Simulation summary

When Cu3Sn (Cmcm) is calculated with r²SCAN, the upper limit of the phonon spectrum is 219 cm-1, the phonon band centre is 132 cm-1, the Θ$_{D}$ from the first moment of the phonon DOS is 254 K, the largest gap in the phonon spectrum is 0 cm-1, the zero-point vibrational energy is 24.6 meV per atom and the specific heat capacity at constant volume c$_{V}$ (T = 298 K) is 0.311 J/g·K. We ran r²SCAN+rVV10 on SrPrMgRuO$_{6}$ (No. 7) and found that its density is 6.21 g/cm³ and its decomposition energy (negative if stable) is -33 meV per atom. We ran HSE on MgYAu$_{2}$ (No. 225) and found that its N(E) within ~0.2 eV of E$_{F}$ is 0.461 states/eV per atom and its mean magnitude of the group velocity on the Fermi surface is 8.852 10⁵ m/s. We ran r²SCAN on Ce$_{2}$VWN$_{6}$ (No. 14) and found that its formation enthalpy is -1.26 eV per atom. We ran r²SCAN+rVV10 on AuTe2F (No. 8) and found that its K$_{0}$ is 37 GPa. We ran r²SCAN on Eu(OH)At (No. 62) and found that its V$_{zz}$ at the At nucleus is 7.89 ×10²¹ V/m² and its EFG asymmetry parameter η at the At site is 0.03. We ran r²SCAN on TaFeRuPt (No. 47) and found that its cell volume per atom is 14.5 Å³ per atom. When a Fe substitutional in α-tin (No. 227) (x_Fe = 3.12%) is calculated with HSEsol, the N(E) within ~0.4 eV of E$_{F}$ is 0.131 states/eV per atom and the largest atomic spin magnetic moment is 3.647 μB. We ran r²SCAN+rVV10 on Amm2 La$_{4}$O$_{4}$Se$_{3}$(100)/Fm$\bar{3}$m lithium iodide (100) and found that its W$_{sep}$ is 0.558 J m⁻², its shortest interatomic distance across the interface is 1.86 angstrom and its interface dipole is -0.317 eV. We ran r²SCAN+rVV10 with HSE06 band edges on Sb on Te's site in InGeTe3 (P-31m) (remark: further charges may be stable) and found that its no-phonon line energy for electron trapping by the defect in charge state 0 is 0.67 eV, its lattice relaxation energy for electron capture by the 0 charge state is 0.13 eV, its mean phonon energy of the q → q − 1 electron-capture transition with q = 0 is 16 meV, its lower bound on the HR factor for electron capture at charge 0 is 7.9, its classical NMP barrier (e⁻ capture, initial charge state 0) is 0.58 eV and its free-to-bound emission peak (radiative electron capture, initial q = 0) is 0.54 eV. We ran r²SCAN on Y$_{2}$MoAl$_{3}$ (No. 166) and found that its formation enthalpy is -0.42 eV per atom. We ran r²SCAN on calcium pyroborate (No. 14) and found that its linear pressure coefficient of E$_{g}$ is 51.2 meV/GPa, its calculated bandgap volume deformation potential α$_{V}$ is -4.60 eV, its calculated rate of change of the minimum vertical gap with the natural logarithm of volume is -4.67 eV and its bulk modulus of elasticity is 89.7 GPa. When CsBSe$_{3}$ (No. 14) is calculated with r²SCAN+rVV10, the distance to the convex hull is 0.0 meV per atom, the cohesive energy E$_{c}$ is 3.74 eV per atom and the density is 4.48 g/cm³. When molybdenum(110) on top of baddeleyite-type hafnium oxide (111) is calculated with r²SCAN+rVV10, the film–substrate separation is 1.49 angstrom. We ran r²SCAN on V$_{8}$Ga$_{2}$P (No. 12) and found that its electronic DOS at the Fermi energy is 0.72 per eV per atom. We ran r²SCAN on Hf$_{3}$SiC$_{2}$ (No. 194) and found that its K$_{0}$ is 190 GPa. We ran r²SCAN on NdAuAs2 (Pnma) and found that its Fermi-level DOS including spin-orbit effects is 0.12 per eV per atom. We ran r²SCAN on AgRhIO$_{6}$ (No. 163) and found that its electronic DOS at the Fermi energy is 0.31 per eV per atom. When Au$_{2}$Al$_{3}$ (No. 164) is calculated with LDA, the frequency of the lowest Γ-point optical mode (negative values denote imaginary frequencies) is 45.56 cm-1. When NaNiNpS$_{3}$ (No. 63) is calculated with r²SCAN, the Bader partial charge averaged over Na sites is 0.89 e, the Bader partial charge averaged over Ni sites is 0.48 e, the Bader partial charge averaged over Np sites is 1.92 e and the Bader partial charge averaged over S sites is -1.09 e. When TiMnTe4 (P-3m1) is calculated with r²SCAN+rVV10, the cell volume per atom is 27.1 Å³ per atom. When Sc5Au6Al (Immm) is calculated with r²SCAN, the Fermi-level DOS including spin-orbit effects is 0.54 per eV per atom. We ran r²SCAN on the UNd2S5 (110) surface (No. 62) (S termination above 2 S, from the bulk band edges) (remark: 4f levels left out) and found that its surface ionization energy is 4.77 eV. We ran r²SCAN on La$_{2}$Pd$_{3}$AgGa$_{4}$ (No. 115) and found that its reflectance at a wavelength of 450 nm is 50 %, its reflectance at a wavelength of 550 nm is 59 %, its reflectance at a wavelength of 633 nm is 65 % and its reflectance at a wavelength of 650 nm is 65 %.